crystal; symmetry; method; optical anisotropy Δn; refraction index
Li2Ag3ReO6; C2/m; HSE06, of the electrons alone, at long wavelengths; 0.259; 2.484
CuMo2O7; P2/c; HSE06, on the structure from r2SCAN+U, of the electrons alone, at long wavelengths; 0.135; 1.900
Na3BeF5 (sodium beryllium fluoride); I4/mcm; r2SCAN, of the electrons alone, at long wavelengths; 0.004; 1.361
BiCoO5P; P2_1/c; HSE06, on the structure from r2SCAN+U, of the electrons alone, at long wavelengths; 0.058; 1.921